According to DD-RSH-CAM, Hg on Sr's site in SrHg2O2Cl2 (P21/c) (remark: further charges may be stable) has a (2+/0) defect level above the top of the valence band of 1.09 eV and a (2+/0) defect level below the bottom of the conduction band of 3.18 eV.
At the r²SCAN level, Ba$_{2}$YFeO$_{5}$ (P2$_{1}$/c, monoclinic) shows a ρ of 5.54 g/cm3, an energy relative to competing phases of -4 meV per atom and a cohesive energy of the solid of 5.90 eV atom⁻¹.
According to r²SCAN with HSE06 band edges, Al on Ge's site in Cu2HgGeSe2S2 (C2) has an acceptor ionization energy (0/1−) of 0.02 eV and a (0/1−) defect level below the bottom of the conduction band of 0.74 eV.
At the r²SCAN+rVV10 level, tungsten carbide (10$\bar{1}$0) (P$\bar{6}$m2)/aluminum nitride (10$\bar{1}$0) (P6$_{3}$mc) (remark: this method failed a lab check: work of separation) shows a separation work of 2.11 J m-2.
At the r²SCAN+U level, the (211) surface of SrMnO3 (Pm-3m) (ending in half a plane of O over SrMnO, from the bulk band edges) shows a surface ionization potential of 5.99 eV.
According to a photodiode's simulation (drift-diffusion, with HSE06's gap and AMSET on r²SCAN's bands), As$_{2}$O$_{5}$ (P2$_{1}$/c, monoclinic) has a photodiode 3 dB bandwidth of 17.21 GHz, a η × f$_{3dB}$ of 17.21 GHz, a photodiode saturation current density of 1588.0 A/cm² and a quantum efficiency under 213 nm illumination of 100 %.
According to r²SCAN+rVV10, TaOAt$_{2}$ (C2/m, monoclinic) has a closest Ta–O contact distance of 1.94 Å and a closest Ta–At contact distance of 2.86 Å.
At the optPBE-vdW level, Sr$_{2}$Mg$_{2}$SiGe (P4mm, tetragonal) shows a N(E) within ~0.2 eV of E$_{F}$ of 0.078 states/eV per atom.
At the r²SCAN level, CeCdSn$_{2}$ (P4/mmm, tetragonal) shows a Sn 5s orbital occupancy per atom of 1.5, a normalized first moment of the occupied Sn 5s projected density of states about E$_{F}$ of -7.19 eV, a Sn 5p orbital occupancy per atom of 2.7 and a normalized first moment of the occupied Sn 5p projected density of states about E$_{F}$ of -2.51 eV.
According to r²SCAN + SOC, YF$_{3}$ (Pm$\bar{3}$m, cubic) has a valence-band split-off energy of 0.031 eV, a valence-band spin-splitting energy of 0.00 meV, a valence-band spin-splitting coefficient α of 0.00 eV Å, a conduction band spin-splitting energy of 0.00 meV and a spin-splitting parameter α of the conduction band of 0.00 eV Å.
According to r²SCAN, glassy SiScO$_{x}$N$_{y}$ (Si:Sc = 89:11, O:N = 78:22) (remark: a learned potential made the glass) has a formation energy per atom of -2.488 eV atom⁻¹.
According to r²SCAN, rhombohedral HfMgRh4Sc2 (R-3m, No. 166) has a magnitude of the Mg quadrupole coupling constant of 0.348 MHz, a frequency of the uppermost Mg NQR line of 0.104 MHz, an electric field gradient V$_{zz}$ at Hf of 0.23 ×10²¹ V/m², a η$_{Q}$(Hf) of 0.00, a magnitude of the Hf quadrupole coupling constant of 18.3 MHz and a frequency of the uppermost Hf NQR line of 3.93 MHz.
According to r²SCAN+rVV10, Nb$_{2}$PdSe$_{4}$S$_{2}$ (C2/m, monoclinic) has an imaginary part of the interband dielectric function at 3 eV of 12 and an imaginary part of the interband dielectric function at 5 eV of 9.9.
According to HSE06+BSE, Ra2LaBiO6 (R-3) (remark: doubtful) has an E$_{B}$ of the lowest-lying direct exciton of 0.694 eV and an index of refraction at 589 nm (excitons included) of 2.287.
According to HSE, Ag$_{2}$Cr$_{2}$O$_{7}$ (P$\bar{1}$, triclinic) has a theoretical E$_{g}$ (direct) of 2.55 eV and a theoretical fundamental gap including spin–orbit effects of 2.46 eV.
According to GGA-PBEsol, AuAgBi4 (P4/mmm) has a frequency of the lowest Γ-point optical mode (negative values denote imaginary frequencies) of 49.40 cm^-1.